{"compound": "InAuAg", "space_group": "P4/nmm", "method": "r2SCAN meta-GGA", "reflectance (450 nm) [%]": 67, "reflectance (550 nm) [%]": 69, "reflectance (633 nm) [%]": 78, "reflectance (650 nm) [%]": 80}
{"compound": "β-Sn", "space_group": "I41/amd", "system": "+0.8% biaxial strain in the (100) plane", "method": "MACE-MPA-0 (machine-learned potential)", "lowest optical phonon at the zone centre (negative if imaginary) [cm⁻¹]": 47.44}
{"compound": "Tb2Ni2Al", "space_group": "Immm", "method": "r2SCAN meta-GGA", "rms displacement at 298 K (Tb, a) [Å]": 0.093, "rms displacement at 298 K (Tb, b) [Å]": 0.085, "rms displacement at 298 K (Tb, c) [Å]": 0.092, "rms displacement at 298 K (Ni, a) [Å]": 0.087, "rms displacement at 298 K (Ni, b) [Å]": 0.104, "rms displacement at 298 K (Ni, c) [Å]": 0.103}
{"compound": "BeCo47Si23B", "space_group": "Pm", "method": "r2SCAN meta-GGA", "magnetic moment [μB/atom]": 0.49}
{"compound": "BiCa2Ba2AsO", "space_group": "I4mm", "system": "temperature: 600 K", "method": "r2SCAN+rVV10", "lattice thermal conductivity [W/(m K)]": 1.3, "isotopically pure lattice thermal conductivity [W/(m K)]": 1.3, "lattice thermal conductivity in 100 nm grains [W/(m K)]": 1.0, "lattice thermal diffusivity [mm²/s]": 0.94, "isochoric heat capacity [MJ/(m³ K)]": 1.42, "heat capacity weighted anharmonic linewidth percent of frequency": 6.7}
{"compound": "Ge4SSe2Te", "space_group": "P4/mmm", "method": "DFT (PBEsol)", "shear modulus (Hill average) [GPa]": 34.14, "Young's modulus (Hill average) [GPa]": 86.89, "elastic constant C11 [GPa]": 117.4, "elastic constant C12 [GPa]": 63.97, "elastic constant C13 [GPa]": 6.60, "elastic constant C33 [GPa]": 183.6}
{"compound": "cubic Si(100) with a rhombohedral NaHoS2(10-14) overlayer", "method": "r2SCAN+rVV10", "shortest distance across [Å]": 2.27}
{"compound": "Sr3GeS4", "space_group": "Pmn21", "system": "p-type transport", "method": "HSE06+SOC", "Seebeck coefficient at 600 K (doping 1e+18 per cm³) [μV/K]": 596, "Seebeck coefficient at 600 K (doping 1e+19 per cm³) [μV/K]": 398, "Seebeck coefficient at 600 K (doping 1e+20 per cm³) [μV/K]": 206, "Seebeck coefficient at 600 K (doping 1e+21 per cm³) [μV/K]": 59}
{"compound": "high-pressure monoclinic NbS3", "method": "r2SCAN+rVV10", "volume [Å³/atom]": 18.9}
{"compound": "In2BiO5", "space_group": "C2/c", "system": "(100) surface, 10.3 Å film", "method": "BEEF-vdW", "remark": "doubtful: the cell's symmetry or starting geometry may have kept it from a lower structure", "density of states within about 0.2 eV of the Fermi level [states/eV per atom]": 0.346}
{"compound": "KMgS2O8", "space_group": "P-1", "method": "r2SCAN meta-GGA", "magnetic moment [μB/atom]": 0.08}
{"compound": "Al5PdY", "space_group": "P4/mmm", "system": "neutral Pd vacancy, 28 atoms per supercell, pure elements as reference", "method": "MACE-MPA-0 (machine-learned potential)", "formation energy [eV]": 2.99}